Calculated properties

Y2CeNa3O6 (No. 12) was studied in r2SCAN+U, where its cell volume V equals 345.4 Å³, its number of atoms in the cell equals 24 and its volume per atom equals 14.39 Å³.

LiCu5Pt6O12 (P2/m) was studied in r2SCAN, where its cell volume V (Z = 1) equals 280.8 Å³.

Within HSE06, KHS (No. 160) is found to have a cell volume V (hexagonal axes, Z = 3) of 213.8 Å³.

Sr5CaSe6 (C2/m) was studied in r2SCAN+rVV10, where its cell volume V equals 711.1 Å³, its number of atoms in the cell equals 24 and its volume per atom equals 29.63 Å³.

GaMn3 (No. 225) was studied in r2SCAN, where its cell volume V equals 233.4 Å³, its number of atoms in the cell equals 16 and its volume per atom equals 14.59 Å³.

K3BO3 (No. 63) was studied in PBE, where its cell volume V equals 551.0 Å³ and its number of formula units Z equals 4.

Within r2SCAN, CaB2O4 (No. 60) is found to have a cell volume V of 307.4 Å³ and a number of atoms in the cell of 28.

ZrMo2S6 (Cm) was studied in GFN1-xTB (tight binding), where its cell volume V (Z = 2) equals 339.7 Å³.

PtHg2 (Fm-3m) was studied in PBE, where its cell volume V equals 278.5 Å³ and its number of atoms in the cell equals 12.

Within PBEsol, Hf6Ti6AlIn3 (Fmm2) is found to have a cell volume V of 1225 Å³ and a number of formula units Z of 4.

ordered ZnBe2Se0.5S2.5 (No. 1) was studied in r2SCAN+rVV10, where its cell volume V equals 195.8 Å³ and its number of atoms in the cell equals 12.

Within SevenNet-0 (machine-learned potential), Ta2Mo (Fmmm) is found to have a cell volume V (Z = 4) of 209.3 Å³.